{"compound": "CdGaAsS", "space_group": "R3m", "system": "vacancy on the Ga sublattice, in the growth that favours it most", "method": "r2SCAN with HSE06 band edges", "defect formation energy E^f for a mid-gap Fermi level [eV]": 3.26}